Simulation summary

α-Ga2O3 (space group R-3c)
functional: GFN1-xTB (tight binding)
unit-cell volume (hexagonal axes): 312.7 Å³
number of atoms in the cell: 30

Mg2SeTe (space group I-42d)
functional: r²SCAN
conventional cell volume: 477.0 Å³
number of formula units Z: 4

Cd5Zn3S7Se (space group R3m)
functional: PET-MAD-S 1.6 (machine-learned potential)
unit cell volume (hexagonal axes): 1129 Å³
number of formula units Z: 3

ZnCuSmAs2 (space group P3m1)
functional: r²SCAN
unit-cell volume: 100.1 Å³
number of formula units Z: 1

Fe3Ni2Cu3 (space group P4mm)
functional: r²SCAN
volume of the unit cell: 91.76 Å³
number of atoms in the cell: 8

La8AsTe4S3 (space group R-3m)
functional: r2SCAN+rVV10
unit cell volume (hexagonal axes, 48 atoms): 1434 Å³

double perovskite OsZnBa2O6
functional: r²SCAN
unit-cell volume (40 atoms): 530.0 Å³

MgCuO2 (space group Cmme)
functional: HSE12s
unit cell volume: 149.2 Å³
number of atoms in the cell: 16

Be2GeO4 (space group I-42m)
functional: r²SCAN
unit cell volume (Z = 2): 127.0 Å³

Ni3Pt4CoSi8 (space group Pm)
functional: PET-OMat-S (machine-learned potential)
conventional cell volume: 218.8 Å³
number of atoms in the cell: 16

InNi2 (space group Fd-3m)
functional: mBEEF
volume of the unit cell (24 atoms): 322.8 Å³
volume per atom: 13.45 Å³

Sn2MnZnO6 (space group R3)
functional: r2SCAN+U
unit-cell volume (hexagonal axes): 352.5 Å³
number of formula units Z: 3
volume per atom: 11.75 Å³